* Mg8Pd2Sn (Imm2): r2SCAN states at the Fermi level 0.29 per eV per atom
* Sr5Ni2Zn5 (No. 12): r2SCAN states at the Fermi level 0.69 per eV per atom
* CaAuZn (No. 62): r2SCAN states at the Fermi level 0.52 per eV per atom
* TiMo5Ga2 (P-4m2): r2SCAN states at the Fermi level 0.55 per eV per atom
* YbAs (Fm-3m): r2SCAN states at the Fermi level 2.26 per eV per atom
* BaZnIn2Ge (No. 44): r2SCAN states at the Fermi level 0.24 per eV per atom
* InSe (I4/mmm): r2SCAN states at the Fermi level 0.040 per eV per atom
* Ca4Ag5Sn3 (Cm): r2SCAN states at the Fermi level 0.31 per eV per atom
* Zr2TiInO (P4/mmm): r2SCAN states at the Fermi level 0.57 per eV per atom
* CsPtWO6 (No. 74): r2SCAN states at the Fermi level 0.31 per eV per atom
* NiPt6Cu (No. 12): r2SCAN states at the Fermi level 1.08 per eV per atom
* Sr2Mg3Au4Al (No. 115): r2SCAN states at the Fermi level 0.43 per eV per atom
* Ag4In3Sn (No. 25): r2SCAN states at the Fermi level 0.29 per eV per atom
* La5Sb4S (No. 71): r2SCAN+rVV10 states at the Fermi level 0.28 per eV per atom
* CoCu (No. 164): r2SCAN states at the Fermi level 0.59 per eV per atom
* Y10RuGa3 (P63/mmc): r2SCAN states at the Fermi level 0.84 per eV per atom
* Sr3TiIrO7 (I4mm): r2SCAN states at the Fermi level 0.16 per eV per atom
* CaMgGa2 (No. 123): r2SCAN states at the Fermi level 0.27 per eV per atom
* Ca3Co2Ge4 (C2/m): r2SCAN states at the Fermi level 0.46 per eV per atom
* YNi2RuGa4 (No. 166): r2SCAN states at the Fermi level 0.42 per eV per atom
* CoNbTe2 (No. 14): r2SCAN+rVV10 states at the Fermi level 0.47 per eV per atom
* MgWNi6 (No. 123): r2SCAN states at the Fermi level 0.17 per eV per atom
* Au5Ga (Cmmm): r2SCAN states at the Fermi level 0.28 per eV per atom
* ScHf5N5 (No. 12): r2SCAN states at the Fermi level 0.34 per eV per atom
* CaMnGa4 (No. 51): r2SCAN states at the Fermi level 0.41 per eV per atom
* LaVSn (No. 129): r2SCAN states at the Fermi level 0.25 per eV per atom
* LiSc2Te3 (Immm): r2SCAN+rVV10 states at the Fermi level 0.45 per eV per atom
* ZrVIr (No. 74): r2SCAN states at the Fermi level 0.63 per eV per atom
* ScCuAu (I4mm): r2SCAN states at the Fermi level 0.34 per eV per atom
* Y2AuGa7 (No. 99): r2SCAN states at the Fermi level 0.20 per eV per atom
* LaYPd5Ga2 (No. 123): r2SCAN states at the Fermi level 0.53 per eV per atom
* YIr3Al2 (P6/mmm): r2SCAN states at the Fermi level 0.51 per eV per atom